NaSbSe₂ (Fd3̄m, #227) by r²SCAN → unit cell volume (64 atoms) 1645 Å³
In₉Ni₄Sm₁₁ (Cmmm, #65) by r²SCAN → unit cell volume (Z = 2) 1188 Å³
cubic dipotassium hexabromorhenate by GGA-PBE (remark: not the ground state) → unit cell volume (36 atoms) 1207 Å³
SnV₅ (Cmmm, #65) by r²SCAN → unit cell volume 175.6 Å³, number of atoms in the cell 12